Within DFT (r2SCAN), Zn2Ti3O8 (P6_3mc) is found to have a shear modulus of 56.3 GPa, a Young modulus of 151 GPa, a Poisson's ratio ν of 0.35, a density of 4.72 g cm⁻³, a bulk modulus B of 156 GPa and an A^U of 3.1. When ZnTi1.5O4 (alloy, spinel, Fd-3m) is measured, the density is 4.52 g/cm³ (X-ray density). HfZrCu2Sn4 (P4mm) was studied in DFT (r2SCAN) (remark: metallic, and in good metals electrons carry most of the heat), where its K/G equals 2.27, its P-wave velocity VP equals 4.24 km s⁻¹, its shear-wave speed cs equals 2.24 km s⁻¹, its Debye velocity equals 2.50 km s⁻¹, its Debye characteristic temperature equals 275 K and its theoretical minimum κL equals 0.66 W/m-K. Within DFT (r2SCAN), TiCuAg (P4/nmm) is found to have a density of states at the Fermi level of 0.31 per eV per atom. brookite titanium dioxide (uniaxial strain ε = +0.8% along [001]) was studied in r2SCAN+D3(BJ)-ATM (remark: without LO-TO splitting), where its maximum zone-center phonon frequency (no LO-TO splitting) equals 861 cm⁻¹. In the lab, unstrained TiO2 (rutile, P42/mnm) shows a highest zone-centre phonon of 826 cm⁻¹ (B2g, highest Raman-active mode).